Formula; Symmetry; Functional; Cell volume per atom [Å^3/atom]
Co2YZn3; Cmmm, #65; r²SCAN+rVV10; 15